First-principles data

NiMn0.5Ti0.5O3 [R-3, No. 148], random mixed crystal
functional: r2SCAN+U
mean abs. μ_spin in Ni spheres: 1.67 μB
mean abs. μ_spin in Mn spheres: 2.54 μB
mean abs. μ_spin in O spheres: 0.07 μB

La3Ir0.375Nb0.625O7 [Cmcm, No. 63], random mixed crystal
functional: DFT (r2SCAN)
mean abs. μ_spin in Ir spheres: 0.80 μB

Mo0.35Pt0.65Se2 [P-3m1, No. 164], random mixed crystal
functional: r2SCAN+rVV10
mean abs. μ_spin in Mo spheres: 0.38 μB

Mo0.25In0.75N [P6_3mc, No. 186], random mixed crystal
functional: DFT (r2SCAN)
remark: The cell didn't keep the structure that is given, since its atoms moved up to 1.2 Å from their sites, so its values are those of a distorted form
mean abs. μ_spin in Mo spheres: 0.27 μB